Computed values

Crystal & Space group & System & Method & Remark & Result & observed \\
\hline
LuNi4B & P6/mmm & - & r2SCAN & - & elastic stiffness C11 294 GPa; elastic stiffness C12 112 GPa; elastic stiffness C13 126 GPa; elastic stiffness C33 337 GPa; elastic stiffness C44 78.4 GPa & - \\
CoSnO3 (cobalt metastannate) & #148 & calculated at 600 K & r2SCAN+U & - & lattice thermal conductivity (κl) along [100] 5.3 W/(m K); κL along b 5.3 W/(m K); lattice thermal conductivity κl in the c direction 4.7 W/(m K) & - \\
amorphous 30.1Ta2O5–60.1ZrO2–9.8Y2O3 (mol%) & - & - & r2SCAN+rVV10 & a learned potential made the glass; this method failed its lab check; its conductivities tend to be low & thermal conductivity (Allen-Feldman, 600 K) 0.968 W/(m K) & - \\
Ca2CdNSb & #123 & constrained to the Ca2ZnNSb lattice & r2SCAN & - & minimum optical phonon frequency ω_min at the Γ point (imaginary modes negative) -62.44 cm⁻¹ & - \\
paraelectric lithium niobate & #167 & conduction electrons & HSE06 + spin-orbit coupling & - & absolute Seebeck coefficient S(T = 300 K) at doping level N = 1e+18 cm⁻³ -622 μV K⁻¹; absolute Seebeck coefficient S(T = 300 K) at doping level N = 1e+19 cm⁻³ -424 μV K⁻¹; absolute Seebeck coefficient S(T = 300 K) at doping level N = 1e+20 cm⁻³ -235 μV K⁻¹; absolute Seebeck coefficient S(T = 300 K) at doping level N = 1e+21 cm⁻³ -85 μV K⁻¹ & - \\
K4Au2BiAs & Amm2 & - & r2SCAN+rVV10 & - & electric field gradient (EFG) Vzz at bismuth nuclei -35.9 ×10²¹ V/m²; asymmetry parameter of the electric field gradient at Bi 0.05; modulus of the bismuth nuclear quadrupole coupling e²Qq/h 366 MHz; highest-frequency Bi NQR line 61.0 MHz; electric field gradient (EFG) Vzz at arsenic nuclei -10.2 ×10²¹ V/m²; asymmetry parameter of the electric field gradient at As 0.23 & - \\
MnGeSi2N5 & P-1 & - & r2SCAN & - & largest local moment 3.18 μ_B; Js 0.00 T; energetic preference for ferromagnetism over the lowest-lying alternative ordering -116 meV per magnetic atom & - \\
NbRu3O8 & #12 & - & r2SCAN & - & D(E) averaged from about 0.4 eV below to about 0.4 eV above EF 0.655 states/eV per atom & - \\
La2Ni2In & Pbam & - & r2SCAN & - & nearest-neighbour Ni–Ni distance 2.45 Å; nearest-neighbour La–Ni distance 2.93 Å; nearest-neighbour Ni–In distance 2.95 Å & - \\
PbTi2O6 & #12 & Ti self-interstitial (Ti_i) & r2SCAN with HSE06 band edges & further charges may be stable & (+3/+4) level relative to the valence band maximum 2.07 eV; (+3/+4) level's depth below the conduction band minimum 0.15 eV; (+2/+3) level relative to the valence band maximum 2.14 eV; (+2/+3) level's depth below the conduction band minimum 0.09 eV; (+1/+2) level relative to the valence band maximum 2.19 eV; (+1/+2) level's depth below the conduction band minimum 0.04 eV & - \\
DyBi2O4Cl & #123 & - & r2SCAN & - & occupation n_2p per O atom 5.0; band center ε_2p − E_VBM of occupied O states -2.27 eV; occupation n_3p per Cl atom 5.6; band center ε_3p − E_VBM of occupied Cl states -1.98 eV & - \\
Tm5Sb3 & Pnma & - & r2SCAN+rVV10 & - & Tm 5d projected DOS at the Fermi level (states/eV per Tm atom) 0.86; Sb 5s projected DOS at the Fermi level (states/eV per Sb atom) 0.007; Sb 5p projected DOS at the Fermi level (states/eV per Sb atom) 0.083 & - \\
Hf2Pd2InBi & #122 & - & r2SCAN shifted to the HSE06 gap & - & ordinary refractive index at 589 nm 4.81; real part of the refractive index for E ∥ c at 589 nm 5.20 & - \\
Ag2ZnSiSeS3 & #8 & - & r2SCAN+rVV10 & - & shear elastic modulus 20 GPa; E 54 GPa & - \\
K2SiSeS2 & #12 & - & r2SCAN+rVV10 & - & me* 0.88 m0 & - \\
Ra2AuInO4 & P4/mmm & +1.5% biaxial strain in the (110) plane & r2SCAN & - & minimum optical phonon frequency ω_min at the Γ point (imaginary modes negative) 53.56 cm⁻¹ & - \\
T-yttrium tantalate & - & - & HSE06 & - & theoretical band-gap energy 5.99 eV & YTaO4 (phase not stated): optical gap 5.0 eV (luminescence excitation spectrum) \\
Lu2Si2O7 (lutetium pyrosilicate) & #96 & - & r2SCAN & - & E_hull 9 meV/atom; atomization energy per atom 6.92 eV per atom; ρ 6.70 g/cm^3 & Lu2Si2O7 (thortveitite type, monoclinic, C2/m): density 6.23 g/cm³ \\
RbTcO2F4 & #113 & - & r2SCAN+rVV10 & - & layer thickness between outermost atomic planes 8.02 Å; lattice strain on going from bulk to free-standing monolayer 1.4 %; interlayer d-spacing of the bulk 9.57 Å; shortest interatomic distance between layers 2.91 Å & - \\
HfCuSn & #186 & +2% uniaxial deformation along [1-100] & r2SCAN & - & D(E) averaged from about 0.2 eV below to about 0.2 eV above EF 0.351 states/eV per atom; E_strain 3.558 meV/atom; uniaxial stress σ (positive in tension) 3.022 GPa & - \\
SrIn2SnCl6 & #146 & - & r2SCAN+rVV10 & - & electric field gradient (EFG) Vzz at strontium nuclei 2.63 ×10²¹ V/m²; asymmetry parameter of the electric field gradient at Sr 0.00; modulus of the strontium nuclear quadrupole coupling e²Qq/h 19.4 MHz; highest-frequency Sr NQR line 3.23 MHz; electric field gradient (EFG) Vzz at tin nuclei -4.05 ×10²¹ V/m²; asymmetry parameter of the electric field gradient at Sn 0.00 & - \\
Ag3NbSe3Te & #160 & - & PBEsol & - & Debye characteristic temperature from elastic data 161.5 K & - \\
AgCrTe2 & R3m & - & r2SCAN+rVV10 shifted to the HSE06 gap & - & refractive index extrapolated to infinite wavelength 3.66; clamped-ion dielectric permittivity ε(∞) 13.4; index of refraction at 589 nm 3.94; long-wavelength Δn 0.070; optical birefringence at 589 nm 0.480; optical absorption edge at 1 μm⁻¹ (direct transitions only) 1.17 eV & - \\
Ca4BiAsO & I4mm & at 300 K & r2SCAN & - & cutoff frequency for 50% of the phonon heat transport in 100 nm grains 60 cm⁻¹; cutoff frequency for 90% of the phonon heat transport in 100 nm grains 252 cm⁻¹ & - \\
HfTi2GeO8 & Cmmm & - & mBJ & - & theoretical minimum direct energy gap 3.007 eV & - \\
BaSrBiAt & #160 & - & r2SCAN+rVV10 & - & volume per atom 44.5 Å^3/atom & - \\
Tb2HfS5 & #62 & - & r2SCAN & 4f levels left out & bandgap pressure coefficient αP -17.7 meV/GPa; theoretical volume deformation potential of the band gap aV 1.63 eV; theoretical direct-gap volume deformation potential aV 1.63 eV; hydrostatic bulk modulus 92.1 GPa & - \\
GaAm3O6 & Cmc21 & - & r2SCAN & - & E_hull 0.0 meV/atom; atomization energy per atom 5.63 eV per atom; ρ 10.19 g/cm^3; energy of formation including the spin-orbit interaction -2.995 eV per atom & - \\
Nb2O2(SO4)3 & #33 & Cl-for-O substitution (ClO), 4a site at x = 0.12, y = 0.65, z = 0.23, growth conditions giving the lowest defect formation energy & r2SCAN with HSE06 band edges & further charges may be stable & E_form (EF at midgap) 0.26 eV & - \\
KUPuCl6 & #163 & - & r2SCAN+U & - & magnetic moment on the uranium atom 2.76 μ_B; magnetic moment on the plutonium atom 5.44 μ_B & - \\
Ba3In3Sn & C2/m & - & r2SCAN & - & Ba 5d projected DOS at the Fermi level (states/eV per Ba atom) 0.50; In 5s projected DOS at the Fermi level (states/eV per In atom) 0.042; In 5p projected DOS at the Fermi level (states/eV per In atom) 0.52; Sn 5s projected DOS at the Fermi level (states/eV per Sn atom) 0.019; Sn 5p projected DOS at the Fermi level (states/eV per Sn atom) 0.28 & - \\
Sr2Ca2SiGe3N4 & #6 & - & PBEsol & - & volume per atom 16.5 Å^3/atom & - \\